First-principles data

(TaxNb1−x)2O5 (x = 0.375) (No. 15), randomly mixed alloy | DFT-r2SCAN | energy of formation: -2.96 eV per atom
MnCoB3 (No. 63) | DFT-r2SCAN | energy of formation: -0.29 eV per atom
Sc11Nb3O24 (No. 1) | DFT-r2SCAN | energy of formation: -3.61 eV per atom
PdIrGe (No. 186) | DFT-HSE06 | energy of formation: -0.41 eV per atom
PdNiSi2 (No. 123) | DFT-r2SCAN | energy of formation: -0.20 eV per atom
Rb2PbTe2 (Ibam) | DFT-HSE06 | energy of formation: -0.85 eV per atom
GaTiN2 (No. 156) | DFT-r2SCAN | energy of formation: -0.91 eV per atom
RbAgS (P-6m2) | DFT-r2SCAN | energy of formation: -0.78 eV per atom
TeSeBr (No. 63) | r²SCAN+rVV10 | energy of formation: -0.12 eV per atom
InAu2ZnAl (No. 156) | PBEsol+D3(BJ) | energy of formation: -0.20 eV per atom
Th3Au3Pb4 (No. 220) | DFT-r2SCAN | energy of formation: -0.60 eV per atom
KTl2VS4 (No. 31) | r²SCAN+rVV10 | energy of formation: -0.87 eV per atom
HgPSe2S (No. 2) | r²SCAN+rVV10 | energy of formation: -0.23 eV per atom
MgFeGa (No. 51) | DFT-r2SCAN | energy of formation: -0.10 eV per atom
Mo5O14 (No. 2) | r²SCAN+U | energy of formation: -1.92 eV per atom
Ca2WTiO6 (No. 12) | r²SCAN+rVV10 | energy of formation: -3.05 eV per atom
Cr5CoGa3 (I4mm) | DFT-PBEsol | energy of formation: -0.07 eV per atom
Cs2ZnPdCl6 (No. 139) | r²SCAN+rVV10 | energy of formation: -1.61 eV per atom
Co6Pt12Cu (No. 148) | DFT-r2SCAN | energy of formation: -0.10 eV per atom
Zr4GeN2S (No. 187) | DFT-r2SCAN | energy of formation: -1.54 eV per atom
HfPt2S2Se4 (P3m1) | r²SCAN+D3(BJ) | energy of formation: -0.87 eV per atom
In7As4Sb3 (No. 160) | GAM | energy of formation: -0.07 eV per atom
MgZn2WP4 (No. 121) | SOGGA11 | energy of formation: -0.16 eV per atom
LiLaTe2 (No. 166) | DFT-HSE06 (remark: doubtful: it includes the strain energy of another functional's geometry) | energy of formation: -1.58 eV per atom